Simulation summary

Within r2SCAN, Rh₂RuAl₄ (R3m, no. 160) (+1% biaxial strain in the (0001) plane) is found to have an ε⊥ (normal to the (0001) plane) of -0.455 %.
La₂NiZn (P2₁/m, no. 11) was studied in r2SCAN+rVV10, where its net magnetic moment μ equals 0.00 μB/atom.
Within r2SCAN+rVV10, CrTiTe₄ (P2/m, no. 10) is found to have a magnitude of e²qQ/h at the Ti site of 16.5 MHz and a highest nuclear quadrupole resonance frequency of titanium of 3.52 MHz.
Within r2SCAN, Sr₂LuPaO₆ (P2₁/c, no. 14) is found to have a magnitude of e²qQ/h at the Lu site of 365 MHz, a highest nuclear quadrupole resonance frequency of lutetium of 77.7 MHz, an electric field gradient Vzz at Pa of 11.2 ×10²¹ V/m² and a Pa quadrupolar asymmetry parameter ηQ of 0.24.
Holes in L12 Pd3Sn (Pm-3m) was studied in r2SCAN + spin-orbit coupling (remark: The undoped crystal's own electrons and holes change the coefficient by 10 μV/K or more up to 10²¹ per cm³ at 300 K, up to 10²¹ at 600 K and up to 10²¹ at 900 K, and the second set's often at heavier doping and lower temperature too. Those values hang on the overlap, and on giving electrons and holes the same relaxation time), where its peak relaxation-time-normalized power factor at room temperature equals 23 ×10¹⁰ W/(m K² s), its peak relaxation-time-normalized power factor at 600 K equals 53 ×10¹⁰ W/(m K² s) and its peak relaxation-time-normalized power factor at 900 K equals 64 ×10¹⁰ W/(m K² s).
CoPdGa₃ (P3m1, no. 156) (double counting: fixed, bands: pbesol, kelvin: 600) was studied in PBEsol+DMFT at 600 K with a fixed double counting, where its spectral weight on magnetic ions normalised to the total at the poorer edge of the DMFT energy gap, assigned 0 if there is no gap or a broad band sets it equals 0.00 %.
Within r2SCAN, the (170) facet of CaNiIn₂ (Cmcm, no. 63) (no spin) is found to have a vacuum work function of 3.27 eV.
Within r2SCAN with HSE06 band edges, an oxygen self-interstitial in monoclinic GaAlO₃ (in the growth that favours it most) is found to have a defect formation enthalpy with the Fermi energy at midgap of 3.45 eV.
Pt5GaP (P4/mmm) (-3% uniaxial strain along [110]) was studied in rMS-RPBEl, where its average DOS within approximately ±0.2 eV of the Fermi level equals 0.192 states/eV per atom, its E(ε) − E(0) equals 16.00 meV/atom and its uniaxial stress (+ tensile, − compressive) equals -11.81 GPa.
As measured, CuSbSe2 (Pnma) has a surface electron affinity of 3.84 eV (hydrazine solution-processed film, from valence band edge plus gap). Within r2SCAN+rVV10, the (100) surface of příbramite (CuSbSe2) (Pnma) (ending in 2 Se over Sb, from the bulk band edges) is found to have a surface electron affinity (EA) of 4.36 eV.
Within PBEsol, TiRuPt (P6₃/mmc, no. 194) is found to have an incompressibility of 248 GPa.
The (100) facet of X1-yttrium orthosilicate (O termination above YO) was studied in r2SCAN, where its γ_surf equals 0.81 J/m2.
Within r2SCAN+rVV10, hexagonal Pt₂Si₃ (0001)/tetragonal MgF₂ (110) (remark: this method failed a lab check: work of separation) is found to have a work of separation (WoS) of 0.486 J/m2.
Within r2SCAN+SOC, the (101) facet of TiNb₂Si₂ (P4/mbm, no. 127) (9.2 Å film) is found to have an average DOS within approximately ±0.2 eV of the Fermi level of 0.500 states/eV per atom.
Ni₁₀Co₅O₁₆ (C2, no. 5) was studied in r2SCAN+U, where its incompressibility equals 193 GPa.
SrMgAu₄Zn₂ (R3̄m, no. 166) was studied in r2SCAN, where its spectral width of the indefinite-permittivity range equals 0.00 eV and its avg. Im ε_inter for λ from 800 to 2500 nm equals 38.
Mg₃MnS₄ (P4̄3m, no. 215) was studied in HSE06, where its computed direct gap Eg^dir equals 3.99 eV.
As measured, InGaZnO4 (R-3m) has a band gap of 3.5 eV (single crystal). Within HSE06, IGZO (R3m, no. 160) is found to have a computed direct gap Eg,dir of 3.001 eV.
Tl₂AgMnBr₅ (Cmc2₁, no. 36) was studied in r2SCAN+U+rVV10, where its normalized first moment of the occupied Mn 3d projected density of states about the VBM equals -3.79 eV, its number of electrons in occupied 4p states per Br atom equals 5.5 and its normalized first moment of the occupied Br 4p projected density of states about the VBM equals -2.32 eV.
YSc₂In (I4̄m2, no. 119) was studied in r2SCAN, where its spectral width of the indefinite-permittivity range equals 0.00 eV and its avg. Im ε_inter for λ from 800 to 2500 nm equals 34.
Ba2Pd2Zn (C2/c) was studied in r2SCAN, where its stiffness coefficient c46 equals 5.0 GPa.
K₂PoTeO₆ (Fm3̄m, no. 225) was studied in r2SCAN shifted to the HSE06 gap, where its n∞ equals 2.14, its high-frequency dielectric constant equals 4.59, its RI at 589 nm equals 2.25, its direct optical absorption onset E_onset at 1 μm⁻¹ equals 3.46 eV, its computed absorption onset relative to the band gap equals 1.46 eV and its direct optical absorption onset E_onset at 10 μm⁻¹ equals 3.74 eV.
The (001) facet of Zr₂FePdBi₂ (I4̄2d, no. 122) (FePd termination above Zr₂Bi₂, from the bulk band edges) was studied in r2SCAN, where its surface ionization potential equals 4.07 eV.
URuAl5 (P4/mmm) was studied in HSEsol (remark: not the ground state), where its average DOS within approximately ±0.2 eV of the Fermi level equals 0.435 states/eV per atom, its degree of spin polarisation around EF equals 17.91 % and its maximum site-projected spin moment equals 1.956 μB.
ordered Ta₀.₈Nb₀.₂W (P4/mmm, no. 123) was studied in r2SCAN, where its NN Nb–W separation equals 2.79 angstrom and its NN Ta–W separation equals 2.79 angstrom.
C₆H₂O₂Br₄ (P2₁/c, no. 14) was studied in r2SCAN+rVV10 shifted to the HSE06 gap, where its n∞ equals 1.90, its high-frequency dielectric constant equals 3.62, its RI at 589 nm equals 1.96, its long-wavelength Δn equals 0.143, its birefringence at a wavelength of 589 nm equals 0.156 and its Abbe number (νd) equals 21.
Within r2SCAN+U, Fr₃Ni₂F₇ (I4/mmm, no. 139) is found to have a formation energy per atom of -2.58 eV/atom.
Within r2SCAN, Y₃Au₃Zn₈ (C2/m, no. 12) is found to have an avg. Bader charge (Y) of 1.72 e, an avg. Bader charge (Au) of -1.35 e and an avg. Bader charge (Zn) of -0.14 e.
Within r2SCAN, Y₂Al₂Ge₃ (C2/m, no. 12) is found to have a mean Bader atomic volume of yttrium of 16.4 Å³, a mean Bader atomic volume of aluminum of 9.6 Å³ and a mean Bader atomic volume of germanium of 32.4 Å³.
Within r2SCAN+U, Mg₂FeTeO₆ (P1, no. 1) (at 600 K) is found to have a frequency at 50% cumulative lattice thermal conductivity for 100 nm grains of 91 1/cm and a frequency at 90% cumulative lattice thermal conductivity for 100 nm grains of 207 1/cm.
TaTi2Se4Te2 (P3m1) (+2% biaxial strain in the (0001) plane, other dimensions held) was studied in rMS-RPBEl (remark: doubtful: the average over energy may be far from the value at the Fermi level itself, and can even change the other way), where its average DOS within approximately ±0.2 eV of the Fermi level equals 0.716 states/eV per atom.
Within r2SCAN, La₂Cu₂Sn (Cmmm, no. 65) is found to have a stiffness coefficient c11 of 106 GPa, a stiffness coefficient c12 of 48.0 GPa, a stiffness coefficient c13 of 57.4 GPa, a stiffness coefficient c22 of 95.4 GPa, a stiffness coefficient c23 of 47.2 GPa and a stiffness coefficient c33 of 76.6 GPa.